Computed values

Within r2SCAN+rVV10, Y6BiAs2Te3 [C2/m] is found to have a states at Fermi level with spin-orbit coupling of 0.33 per eV per atom.
K(H2S)(SH) [Cmc21] was studied in HSE06, where its calculated band gap equals 4.77 eV.
Y2Rh3Ir [R-3m] was studied in r²SCAN, where its unscreened plasma energy of free electrons equals 3.39 eV, its lowest plasmon equals 9.97 eV, its plasmonic quality −ε1/ε2 at 633 nm equals 0.42, its sunlight absorbed by an opaque piece equals 33 %, its daylight through a 10 nm film equals 17 % and its width of hyperbolic range equals 0.00 eV.
Within LDA, ZrAl3-type Pd3In [I4/mmm] (remark: doubtful: the average over energy may be far from the value at the Fermi level itself, and can even change the other way) is found to have a density of states within about 0.2 eV of the Fermi level of 0.443 states/eV per atom.
Li3SbSe4 [P-43m] was studied in HSE06, where its energy of formation equals -0.84 eV per atom.
Within r²SCAN, Ag2AlF5 [Immm] is found to have a nearest neighbours (Al–F) of 1.79 Å and a nearest neighbours (Ag–F) of 2.42 Å.
Ba2LaGaS5 [P-1] was studied in r2SCAN+rVV10, where its mean Bader charge (Ba) equals 1.51 e, its mean Bader charge (La) equals 1.91 e, its mean Bader charge (Ga) equals 1.23 e and its mean Bader charge (S) equals -1.23 e.
Within r2SCAN + SOC, Bi3InSn2Se8 [C2/m] (remark: The undoped crystal's own electrons and holes change the coefficient by 10 μV/K or more up to 10²⁰ per cm³ at 300 K, up to 10²⁰ at 600 K and up to 10²¹ at 900 K, and the second set's often at heavier doping and lower temperature too. Those values, of which some even have their sign reversed, hang on the gap, and on giving electrons and holes the same relaxation time. r2SCAN usually makes a gap too narrow. HSE06 gives these bands a gap of 0.08 eV) is found to have a undoped conductivity over relaxation time (third, 300 K) of 0.37 ×10¹⁸ per Ω m s, a undoped conductivity over relaxation time (third, 600 K) of 0.68 ×10¹⁸ per Ω m s and a undoped conductivity over relaxation time (third, 900 K) of 0.87 ×10¹⁸ per Ω m s.